[r2SCAN] ZnAg4Mg2 (space group Cmmm): Ag 4d PDOS per atom integrated over occupied states = 9.9, silver 4d band centre (filled states only, Fermi level at zero) = -5.20 eV, Zn 3d PDOS per atom integrated over occupied states = 10, zinc 3d band centre (filled states only, Fermi level at zero) = -7.66 eV